Formula  Symmetry  Method  Result
WS2  P-62c  r²SCAN+rVV10  unit cell volume 793.0 Å³; number of formula units Z 14
fluorite-type BaF2  -  PBEsol+D3(BJ)  unit cell volume (12 atoms) 227.2 Å³; volume per atom 18.93 Å³